| Compound | Symmetry | Theory | Result |
|---|---|---|---|
| Hg(NH₂)F | #51 | HSE06+D3 | volume of the conventional unit cell 110.1 Å³; number of atoms in the cell 10 |
| ZnGeAsP | #24 | HSEsol | volume of the conventional unit cell (Z = 4) 332.8 Å³ |
| cubic strontium difluoride | - | DFT-LDA | volume of the conventional unit cell (Z = 4) 183.9 Å³ |
| C₄₂H₂₄N₁₆S₂ | #2 | r2SCAN+D3(BJ) | volume of the conventional unit cell (Z = 1) 929.6 Å³; volume per atom 11.07 Å³ |